First-principles data

Task: estimate the r²SCAN result for Sr2ScSbO6 (P21/c).
Answer: electron Fröhlich parameter α_e 2.42, electron polaron binding energy 165 meV, electron-polaron mass m_pol 1.0 m₀ and mean longitudinal optical phonon energy 66 meV

Q: What does r2SCAN+rVV10 give for the TaN(11-20) [P-6m2]/orthorhombic Bi2TeO5(100) interface (remark: this method failed a lab check: work of separation)?
A: The ideal work of separation is 3.00 J m⁻².

Task: estimate the r2SCAN+rVV10 result for La4GeAsS2 (P2/m).
Answer: lanthanum 5d density of states at the Fermi energy per eV per lanthanum atom 0.38, lanthanum 4f density of states at the Fermi energy per eV per lanthanum atom 0.059, germanium 4s density of states at the Fermi energy per eV per germanium atom 0.001, germanium 4p density of states at the Fermi energy per eV per germanium atom 0.15, arsenic 4s density of states at the Fermi energy per eV per arsenic atom 0.001 and arsenic 4p density of states at the Fermi energy per eV per arsenic atom 0.059

Q: What does r2SCAN+rVV10 give for C14H10O5 (C2/c)?
A: The energy separation between the two highest valence bands is 0.00 eV.

Q: What does r²SCAN give for Mg8PtGe2 (C2/m)?
A: The minimum Mg–Pt interatomic distance is 2.68 Å and the minimum Mg–Ge interatomic distance is 2.73 Å.

Task: estimate the r2SCAN+rVV10 shifted to the HSE06 gap result for C12H8AgN2O4 (P21/c).
Answer: calculated excess of the optical onset over the energy gap 0.01 eV, optical absorption edge at 10 μm⁻¹ (direct transitions only) 2.30 eV, direct optical absorption coefficient α at λ = 589 nm 0.00 per μm and ideal solar cell efficiency for a 0.5 μm thick absorber with direct absorption only 4.7 %

Q: What does r2SCAN+D4 give for PtSeS (P3m1)?
A: The net magnetic moment μ is 0.00 μ_B/atom.

Q: What does r²SCAN give for Y3Ni7Zn2 (R-3m)?
A: The minimum Ni–Zn interatomic distance is 2.45 Å, the nearest-neighbour Ni–Ni distance is 2.47 Å, the minimum Y–Ni interatomic distance is 2.87 Å and the minimum Y–Zn interatomic distance is 2.93 Å.

Q: What does r²SCAN give for TiNiSb (P63mc)?
A: The ρ_0λ along c is 10.19 10⁻¹⁶ Ω m².

Task: estimate the HSE06 result for VW (Fd-3m).
Answer: calculated band-gap energy 0.00 eV

Task: estimate the r2SCAN+U result for Li2MnNpCl8 (P2/m).
Answer: V_zz(Li) 0.099 ×10²¹ V/m², η of the EFG at Li 0.50, Li quadrupolar coupling constant C_Q (absolute value) 0.095 MHz, highest Li NQR frequency 0.050 MHz, V_zz(Mn) -4.99 ×10²¹ V/m² and η of the EFG at Mn 0.15

Task: estimate the r²SCAN result for La2NiB10 (Pbam).
Answer: mean Bader atomic volume of lanthanum 18.6 Å³, mean Bader atomic volume of nickel 11.3 Å³ and mean Bader atomic volume of boron 8.7 Å³